Within PET-MAD, OsCo3Sb12 (space group R-3, No. 148) (temperature: 1200) is found to have a linear thermal expansivity α averaged over 300–1200 K in MD with a foundation potential of 9.6 ppm/°C and a largest minus smallest linear CTE along the crystallographic axes (300 to 1200 K, molecular dynamics with a foundation potential) of 1.3 ppm/°C.